First-principles data

α-AgGaO2 [R-3m] / MACE-MPA-0 (machine-learned potential) / unit cell volume (hexagonal axes): 150.7 Å³ / number of atoms in the cell: 12
In₃Ni₂ [P-3m1] / PBEsol / unit cell volume: 86.69 Å³ / number of atoms in the cell: 5 / volume per atom: 17.34 Å³
ZnIr₂Si [P4/mmm] / r2SCAN / unit cell volume: 53.36 Å³ / number of atoms in the cell: 4
WMoO6 [Imma] / r2SCAN / unit cell volume: 450.6 Å³ / number of atoms in the cell: 32
V₄CrMg₃P₁₆O₄₈ [P2] / r²SCAN+U / unit cell volume (72 atoms): 876.2 Å³
RuBN2 [P-6m2] / LDA (remark: doubtful: it relaxed to a cell whose proportions differ from the given one's by over 8%) / unit cell volume: 42.27 Å³ / number of atoms in the cell: 4
IrCuK₂H₆ [P-3m1] / r2SCAN / unit cell volume: 138.2 Å³ / number of atoms in the cell: 10 / volume per atom: 13.82 Å³
InPd₂Sr₆ [Immm] / r2SCAN / unit cell volume: 1281 Å³ / number of formula units Z: 4 / volume per atom: 35.59 Å³
CuAuBa₂As₂ [P-6m2] / r2SCAN / unit cell volume (6 atoms): 158.8 Å³ / volume per atom: 26.47 Å³
TcAgCsF₆ [P-31c] / r2SCAN / unit cell volume (18 atoms): 384.5 Å³ / volume per atom: 21.36 Å³
YSc₄N₅ [I4/m] / GAM / unit cell volume: 247.5 Å³ / number of formula units Z: 2
OsLiAs [P4/nmm] / r2SCAN / unit cell volume: 99.12 Å³ / number of formula units Z: 2